First-principles data

## β-Li3PO4 (Pmn21), N substituting for O (site 2 of 3), 1 in 16
r2SCAN results
substitution energy: 5.38 eV